Calculated properties

Sn4AsI3Br2 (space group C2/m) was studied in PET-OMat-S (machine-learned potential), where its bulk modulus equals 14 GPa.
Within DFT-r2SCAN, hexagonal TiTaCAs (space group P-6m2) is found to have an enthalpy of formation of -0.89 eV/atom.